Within r²SCAN+rVV10, amorphous Ta64Hf36 oxide (remark: a learned potential made the glass) is found to have an optical relative permittivity ε_opt of 4.08 and a static dielectric constant of 15.8. Within r²SCAN+rVV10, a-La2O3-SiO2-Al2O3 (41.3 mol% SiO2 and 16.7 mol% Al2O3, balance La2O3) (remark: a learned potential made the glass) is found to have an optical relative permittivity ε_opt of 3.45 and a static dielectric constant of 16.5. Within r²SCAN+rVV10, amorphous Nb2O5-doped HfO2 (20.5 mol% Nb2O5) (remark: a learned potential made the glass) is found to have an optical relative permittivity ε_opt of 4.37 and a static dielectric constant of 19.8. Within r²SCAN+rVV10, a-Se82Ge18 (remark: a learned potential made the glass) is found to have an optical relative permittivity ε_opt of 6.72 and a static dielectric constant of 8.47. a-Al2O3-SiO2-Li2O (38.7 mol% SiO2 and 13.7 mol% Li2O, balance Al2O3) was studied in r²SCAN+rVV10 (remark: a learned potential made the glass), where its optical relative permittivity ε_opt equals 2.58 and its static dielectric constant equals 6.95. Within r²SCAN+rVV10, a-In2O3-ZnO-ZrO2 (33.1 mol% ZnO and 29 mol% ZrO2, balance In2O3) (remark: a learned potential made the glass) is found to have an optical relative permittivity ε_opt of 4.40 and a static dielectric constant of 18.3. Within r²SCAN+rVV10, a-In2O3-SnO2-WO3-MgO (29 mol% SnO2, 10.7 mol% WO3 and 7.6 mol% MgO, balance In2O3) (remark: a learned potential made the glass) is found to have an optical relative permittivity ε_opt of 4.31 and a static dielectric constant of 14.9. Within r²SCAN+rVV10, a-Si0.59Al0.41O0.77N0.68 (remark: a learned potential made the glass) is found to have an optical relative permittivity ε_opt of 3.29 and a static dielectric constant of 8.11. Within r²SCAN+rVV10, a-S63Se24P13 (remark: a learned potential made the glass) is found to have an optical relative permittivity ε_opt of 5.13 and a static dielectric constant of 6.19. amorphous Si57Y27Al16 oxide was studied in r²SCAN+rVV10 (remark: a learned potential made the glass), where its optical relative permittivity ε_opt equals 2.73 and its static dielectric constant equals 7.65. a-ZnO-Ga2O3-SiO2-GeO2 (19.7 mol% SiO2, 15.6 mol% Ga2O3 and 6.9 mol% GeO2, balance ZnO) was studied in r²SCAN+rVV10 (remark: a learned potential made the glass), where its optical relative permittivity ε_opt equals 3.39 and its static dielectric constant equals 10.5. a-In2O3-SnO2-SiO2-GeO2 (29.9 mol% In2O3, 22.1 mol% SiO2 and 7.8 mol% GeO2, balance SnO2) was studied in r²SCAN+rVV10 (remark: a learned potential made the glass), where its optical relative permittivity ε_opt equals 3.85 and its static dielectric constant equals 12.5.